First-principles data

When ordered BaGa0.5Al0.5 in No. 160 (under biaxial strain of +4.5% in the (0001) plane) is calculated with r2SCAN, the lowest optical phonon frequency at Γ (imaginary shown as negative) is 48.76 1/cm.

We ran r2SCAN on In2Al3As2Sb3 in No. 160 and found that its lowest optical phonon frequency at Γ (imaginary shown as negative) is 35.62 1/cm.

We ran PBEsol on CdFeRh4Al2 in P4/mmm and found that its lowest optical phonon frequency at Γ (imaginary shown as negative) is 112.4 1/cm.

When stannite Cu2MnSnSe4 in I-42m is calculated with r2SCAN, the lowest optical phonon frequency at Γ (imaginary shown as negative) is 54.72 1/cm.